r²SCAN+rVV10 predicts that MnAlSb2O6 (P-1) has a unit cell volume of 286.8 Å³ and a number of formula units Z of 2.
rev-vdW-DF2 gives SrS3 (Aea2) a cell volume (Z = 4) of 391.2 Å³.
PBE predicts that Fe2KAs2 (I4/mmm) has a volume of the conventional unit cell (10 atoms) of 198.9 Å³.
HSEsol gives FeSi-type OsSi a unit cell volume (Z = 4) of 104.8 Å³.
SevenNet-0+D3(BJ) (machine-learned potential) predicts that Sb2S3 (C2/m) has a cell volume (Z = 4) of 461.7 Å³.
r²SCAN+rVV10 predicts that V7PtCu16Cs8Se32 (P1) has a conventional cell volume of 1655 Å³ and a number of formula units Z of 1.
MS0 gives GaAl2Sc2N5 (R-3m) a volume of the unit cell (hexagonal axes, 30 atoms) of 294.1 Å³.
PET-OMAD-S (machine-learned potential) gives NaCl-type BiSc a conventional cell volume of 209.2 Å³ and a number of formula units Z of 4.
r²SCAN+rVV10 gives Sc3C2Cl (P-3m1) a unit cell volume of 89.28 Å³, a number of formula units Z of 1 and a volume per atom of 14.88 Å³.
LDA predicts that MoTi3Si2Ge2 (Pmm2) has a cell volume V (Z = 1) of 117.6 Å³ and a volume per atom of 14.70 Å³.
r2SCAN predicts that MgHfH4 (R-3m) has a unit-cell volume (hexagonal axes, Z = 3) of 153.0 Å³ and a volume per atom of 8.500 Å³.
PBEsol predicts that CaGeTe2 (Pm) has a volume of the conventional unit cell of 117.4 Å³ and a number of atoms in the cell of 4.
HSE06 gives Al2In2SbAs3 (Cm) a unit-cell volume of 432.5 Å³, a number of formula units Z of 2 and a volume per atom of 27.03 Å³.
SevenNet-0 (machine-learned potential) gives Ga2HgNi3 (P4/mmm) a unit cell volume of 80.64 Å³ and a number of formula units Z of 1.
HSE06 predicts that RbNaZn2Sb2 (P-3m1) has a conventional cell volume (6 atoms) of 179.6 Å³.
SevenNet-l3i5 (machine-learned potential) gives ZnHf2La (P4/mmm) a unit cell volume (4 atoms) of 93.80 Å³.